Calculated properties

crystal; symmetry; functional; result
orthorhombic MoV5; Cmmm; r²SCAN; "cell volume V 164.1 Å³; number of atoms in the cell 12"
zinc-blende ZnS; F-43m; PBEsol; "unit cell volume (8 atoms) 153.2 Å³; volume per atom 19.15 Å³"
orthorhombic LuYLa2O4Te2; Amm2; LDA; "unit cell volume 386.5 Å³; number of formula units Z 2; volume per atom 19.33 Å³"
tetragonal Ir4SrP3; P4/mmm; MS-PBEl; "unit cell volume 135.3 Å³; number of atoms in the cell 8; volume per atom 16.91 Å³"
tetragonal BiBa4Li4Sb3; I4mm; r²SCAN; "unit cell volume (Z = 2) 758.1 Å³; volume per atom 31.59 Å³"
orthorhombic BaLiI2Br; Cmcm; r²SCAN; cell volume V (Z = 4) 736.0 Å³
tetragonal In6ZnBa; P4/mmm; HSE06; "unit cell volume 223.3 Å³; number of formula units Z 1; volume per atom 27.91 Å³"
tetragonal NiPtCo2; P4/mmm; EAM (force field); volume of the unit cell (4 atoms) 46.87 Å³
orthorhombic Pd5Mg3O12; Immm; r²SCAN; cell volume V (Z = 2) 436.4 Å³
tetragonal PbMgP2; I-42d; r2SCAN+rVV10; "cell volume V 418.6 Å³; number of formula units Z 4"
ScAlIn2; P4/mmm; PBE; "unit-cell volume 84.25 Å³; number of atoms in the cell 4"
hexagonal PtHf6Te2; P-62m; PBEsol; volume of the unit cell (9 atoms) 184.9 Å³